Calculated properties

Sm3Ga (Pm-3m) by DFT-r2SCAN → superconducting gap with the 4f electrons treated as nonmagnetic 1.7 meV, pairing gap spread in the absence of 4f magnetic moments 27 %, London magnetic penetration depth with 4f moments neglected 78 nm, ξ (no 4f moments) 19 nm, renormalized Sommerfeld coefficient γ0(1 + λep) 28 mJ/(K² mol of formula units), DOS at EF summed over both spin channels 1.16 per eV per atom